Computed values

Compound & Symmetry & Method & Result \\
\hline
PbMg3S4 & R3m & PBE & unit cell volume (hexagonal axes) 618.6 Å³; number of atoms in the cell 24; volume per atom 25.78 Å³ \\
Na$_{4}$Ba$_{2}$SrCaBi$_{4}$ & C2/m & r2SCAN & unit cell volume 817.3 Å³; number of atoms in the cell 24; volume per atom 34.06 Å³ \\
YRuZn$_{2}$ & I4/mmm & rev-vdW-DF2 & unit cell volume 134.3 Å³; number of atoms in the cell 8; volume per atom 16.78 Å³ \\
MgCoO2 & R-3m & PET-OMat-S (machine-learned potential) & unit cell volume (hexagonal axes) 116.2 Å³; number of formula units Z 3 \\
vacancy-ordered double perovskite Cs2PbCl6 & Fm-3m & PBE & unit cell volume (Z = 4) 1271 Å³ \\
SrPbTi2O6 & I4mm & r2SCAN & unit cell volume (Z = 2) 246.2 Å³ \\
silicon arsenide (SiAs) & P6$_{3}$/mmc & r2SCAN & unit cell volume (8 atoms) 191.6 Å³ \\
ErAlGeO$_{5}$ & Pbam & HSE06 & unit cell volume (32 atoms) 332.8 Å³ \\
Mg$_{3}$Al$_{2}$Se$_{6}$ & R3 & r2SCAN & unit cell volume (hexagonal axes, Z = 3) 874.6 Å³; volume per atom 26.50 Å³ \\
Al$_{5}$As$_{3}$Bi$_{2}$ & R3m & PBEsol & unit cell volume (hexagonal axes) 786.9 Å³; number of atoms in the cell 30 \\
Sc$_{8}$Co$_{6}$GaGe & I4/mmm & MACE-MPA-0 (machine-learned potential) & unit cell volume (Z = 2) 516.1 Å³; volume per atom 16.13 Å³ \\
Al$_{3}$P$_{2}$Sb & I$\bar{4}$m2 & WC & unit cell volume (Z = 2) 276.9 Å³ \\
monoclinic Cu2GeS3 & Cc & r2SCAN & unit cell volume 438.7 Å³; number of formula units Z 4 \\
BaTiOF4 & Pc & r²SCANh & unit cell volume 194.7 Å³; number of atoms in the cell 14 \\
AgCl & P63/mmc & r2SCAN & unit cell volume 101.1 Å³; number of atoms in the cell 4 \\
Sr2TaMoO6 & P21/c & r²SCAN+U & unit cell volume (Z = 2) 262.6 Å³ \\
hexagonal nickel(II) selenide & - & SevenNet-0 (machine-learned potential) & unit cell volume (Z = 2) 61.65 Å³ \\
YCuZn & Pnma & r2SCAN & unit cell volume (12 atoms) 222.5 Å³; volume per atom 18.54 Å³ \\
Mg3Hf5ZrIn3 & P-1 & PBEsol & unit cell volume (Z = 1) 248.9 Å³ \\
Ca$_{3}$AgIn$_{2}$ & P4/mmm & HSE06 & unit cell volume (Z = 1) 167.8 Å³ \\
Cs$_{2}$CrCl$_{5}$ & P4/mmm & r²SCAN+U & unit cell volume 269.7 Å³; number of atoms in the cell 8 \\
LiHCO3 & P21/c & r²SCAN+rVV10 & unit cell volume 194.4 Å³; number of atoms in the cell 24 \\
PuHCl5 & C2/c & r²SCAN+rVV10 & unit cell volume 716.0 Å³; number of atoms in the cell 28 \\
CsLiPuBr$_{5}$ & C2/c & r²SCAN+rVV10 & unit cell volume (Z = 4) 1179 Å³ \\
Ru$_{6}$Al$_{5}$Ga$_{3}$ & Pm & r2SCAN & unit cell volume 206.7 Å³; number of formula units Z 1 \\
YAu4Al8 & I4/mmm & PET-OMat-S (machine-learned potential) & unit cell volume (Z = 2) 464.6 Å³; volume per atom 17.87 Å³ \\
NaIn(TeO3)2 & Pbca & AM05 & unit cell volume 1211 Å³; number of atoms in the cell 80 \\
Li$_{2}$FeMn$_{3}$O$_{8}$ & R3m & PBEsol & unit cell volume (hexagonal axes, 42 atoms) 397.0 Å³ \\
RbAgPtF$_{6}$ & P312 & rev-vdW-DF2 & unit cell volume (Z = 1) 177.1 Å³; volume per atom 19.68 Å³ \\
ZrGe$_{2}$Si$_{3}$N$_{8}$ & C2/m & MACE-MPA-0 (machine-learned potential) & unit cell volume (28 atoms) 281.2 Å³ \\
akimotoite (magnesium metasilicate) & R$\bar{3}$ & HSE06 & unit cell volume (hexagonal axes, Z = 6) 261.8 Å³ \\
HfSiSe4 & I41/a & HSE06 & unit cell volume (Z = 4) 518.3 Å³; volume per atom 21.60 Å³ \\